Simulation summary

* GeIr2SiY (P4/nmm): r2SCAN energy above the ground-state hull 0.0 meV/atom, cohesive energy per atom 6.39 eV/atom, Fermi-level density of states 0.40 per eV per atom, Sommerfeld parameter γ from the bare DOS at EF 4.75 mJ/(mol K²), crystal density 11.16 g cm⁻³, formation energy E_f calculated with spin–orbit coupling (SOC) -0.998 eV/atom
* Ge12Ni19 (C2): r2SCAN, quasi-harmonic to first order, at constant pressure, with the electrons' part, if any r2SCAN isobaric heat capacity at 300 K 750 J/(mol K)
* As4Au3CuSr2 (P-4m2): r2SCAN energy above the ground-state hull 97 meV/atom, cohesive energy per atom 3.48 eV/atom, Fermi-level density of states 0.33 per eV per atom, Sommerfeld parameter γ from the bare DOS at EF 7.7 mJ/(mol K²), crystal density 8.77 g cm⁻³, formation energy E_f calculated with spin–orbit coupling (SOC) -0.564 eV/atom
* ortho-II YBCO6.5 (Ba4Y2Cu6O13): r2SCAN theoretical density at a temperature of 300 K 6.18 g cm⁻³, bulk modulus without zero-point or thermal effects 101 GPa, modulus of hydrostatic compression at a temperature of 0 K 98 GPa, modulus of hydrostatic compression at a temperature of 300 K 92 GPa, constant-pressure heat capacity at 300 K 548 J/(mol K), specific heat c at T = 300 K 0.416 kJ/(kg K)
* Ge2Ni3Sn (P6/mmm): PBEsol+DMFT Sommerfeld coefficient 10.188 mJ/(mol K²)
* Cu2Ga9Y3 (Immm), temperature: 300: PET-OMAD, anharmonic (SCPH), at 300 K, on a structure that the potential relaxed and DFT didn't equilibrium volume at 300 K (SCPH, MLIP) 17.69 Å³/atom, vibrational entropy at 300 K from SCPH with a machine-learning potential 521 J/(mol K)
* Mg2HfRh3 (P-3m1): r2SCAN energy above the ground-state hull 5 meV/atom, cohesive energy per atom 5.15 eV/atom, Fermi-level density of states 0.28 per eV per atom, Sommerfeld parameter γ from the bare DOS at EF 3.96 mJ/(mol K²), crystal density 9.55 g cm⁻³, formation energy E_f calculated with spin–orbit coupling (SOC) -0.799 eV/atom
* Ca6Ag3Zn (P21/m): r2SCAN energy above the ground-state hull 72 meV/atom, cohesive energy per atom 2.44 eV/atom, Fermi-level density of states 0.67 per eV per atom, Sommerfeld parameter γ from the bare DOS at EF 15.7 mJ/(mol K²), crystal density 3.43 g cm⁻³
* AgLa2Zr (P4/mmm): r2SCAN energy above the ground-state hull 133 meV/atom, cohesive energy per atom 4.11 eV/atom, Fermi-level density of states 0.93 per eV per atom, Sommerfeld parameter γ from the bare DOS at EF 8.72 mJ/(mol K²), crystal density 6.90 g cm⁻³
* Ta3W2Mo (P4/mmm): PBEsol+DMFT Sommerfeld coefficient 10.998 mJ/(mol K²)
* Ge2Li6Zn (C2/m): r2SCAN energy above the ground-state hull 33 meV/atom, cohesive energy per atom 2.42 eV/atom, Fermi-level density of states 0.17 per eV per atom, Sommerfeld parameter γ from the bare DOS at EF 3.60 mJ/(mol K²), crystal density 2.81 g cm⁻³
* AgTe3TlU (Cmcm): r2SCAN+rVV10 energy above the ground-state hull 0.0 meV/atom, cohesive energy per atom 3.83 eV/atom, Fermi-level density of states 0.38 per eV per atom, Sommerfeld parameter γ from the bare DOS at EF 5.34 mJ/(mol K²), crystal density 8.18 g cm⁻³, formation energy E_f calculated with spin–orbit coupling (SOC) -0.637 eV/atom
* O7Sb3 (Imma): r2SCAN energy above the ground-state hull 126 meV/atom, cohesive energy per atom 4.07 eV/atom, Fermi-level density of states 0.06 per eV per atom, Sommerfeld parameter γ from the bare DOS at EF 1.3 mJ/(mol K²), crystal density 5.82 g cm⁻³, formation energy E_f calculated with spin–orbit coupling (SOC) -1.301 eV/atom
* Mo4N3 (I4/mmm): PBEsol+DMFT Sommerfeld coefficient 19.782 mJ/(mol K²)
* MoPd3 (Pmmn): PBEsol+DMFT Sommerfeld coefficient 7.908 mJ/(mol K²)
* LaSc4Zn5 (P4/mmm): r2SCAN energy above the ground-state hull 19 meV/atom, cohesive energy per atom 3.11 eV/atom, Fermi-level density of states 0.82 per eV per atom, Sommerfeld parameter γ from the bare DOS at EF 19.3 mJ/(mol K²), crystal density 5.40 g cm⁻³
* Cu2O4RaSr (P4/mmm): r2SCAN energy above the ground-state hull 51 meV/atom, cohesive energy per atom 4.60 eV/atom, Fermi-level density of states 0.06 per eV per atom, Sommerfeld parameter γ from the bare DOS at EF 1.20 mJ/(mol K²), crystal density 7.20 g cm⁻³, formation energy E_f calculated with spin–orbit coupling (SOC) -1.797 eV/atom
* Ga2Nb6Ni (P-62m): r2SCAN energy above the ground-state hull 47 meV/atom, cohesive energy per atom 5.70 eV/atom, Fermi-level density of states 0.69 per eV per atom, Sommerfeld parameter γ from the bare DOS at EF 14.67 mJ/(mol K²), crystal density 8.32 g cm⁻³
* AlSbTeZn (R3m), element: Zn: r2SCAN, harmonic, at constant volume r²SCAN-calculated harmonic lattice heat capacity Cv at 298 K 93.6 J/(mol K)
* Ga4MgSc (Immm): r2SCAN energy above the ground-state hull 31 meV/atom, cohesive energy per atom 3.22 eV/atom, Fermi-level density of states 0.35 per eV per atom, Sommerfeld parameter γ from the bare DOS at EF 4.92 mJ/(mol K²), crystal density 5.45 g cm⁻³
* Pd2SnGe (P21/c): r2SCAN energy above the ground-state hull 5 meV/atom, cohesive energy per atom 4.29 eV/atom, Fermi-level density of states 0.30 per eV per atom, Sommerfeld parameter γ from the bare DOS at EF 2.84 mJ/(mol K²), crystal density 9.43 g cm⁻³, formation energy E_f calculated with spin–orbit coupling (SOC) -0.451 eV/atom
* Al3As2N (Cmc21): r2SCAN orientation-averaged linear thermal expansion coefficient αL(300 K) 3.972 ppm/K, Grüneisen parameter at 300 K 0.669, molar heat capacity at constant pressure and 300 K 120.84 J/(mol K), entropy S at T = 298.15 K 126.66 J/(mol K)
* TiPd9Te2 (P4/mmm): r2SCAN energy above the ground-state hull 84 meV/atom, cohesive energy per atom 4.18 eV/atom, Fermi-level density of states 0.69 per eV per atom, Sommerfeld parameter γ from the bare DOS at EF 19.6 mJ/(mol K²), crystal density 10.76 g cm⁻³, formation energy E_f calculated with spin–orbit coupling (SOC) -0.328 eV/atom
* NbTe6V2 (C2/m): r2SCAN+rVV10 energy above the ground-state hull 65 meV/atom, cohesive energy per atom 4.00 eV/atom, Fermi-level density of states 0.43 per eV per atom, Sommerfeld parameter γ from the bare DOS at EF 9.09 mJ/(mol K²), crystal density 6.79 g cm⁻³, formation energy E_f calculated with spin–orbit coupling (SOC) -0.480 eV/atom